CsCl-type UAs | DFT (r2SCAN) | unit-cell volume (2 atoms): 44.38 Å³
Pb4Hf3TiO12 (space group Pm) | DFT (r2SCAN) | cell volume: 279.0 Å³ | number of atoms in the cell: 20 | volume per atom: 13.95 Å³
Sr5Al3F19 (space group I4/m) | DFT (r2SCAN) | volume of the conventional unit cell: 1412 Å³ | number of formula units Z: 4
rock-salt CdS (space group Fm-3m) | DFT (LDA) | conventional cell volume: 153.9 Å³ | number of atoms in the cell: 8
TiCuSrSe3 (space group Cmcm) | DFT (r2SCAN) | volume of the unit cell (Z = 4): 524.4 Å³ | volume per atom: 21.85 Å³
MoCrO6 (space group P4mm) | DFT-PBEsol (remark: doubtful: it relaxed to a cell whose proportions differ from the given one's by over 8%) | unit-cell volume (Z = 1): 107.3 Å³
bilayer nickelate Ni2La3O6 | HSEsol | volume of the unit cell: 292.4 Å³ | number of atoms in the cell: 22
D022 Al3Nb (space group I4/mmm) | LAK | unit-cell volume: 128.5 Å³ | number of formula units Z: 2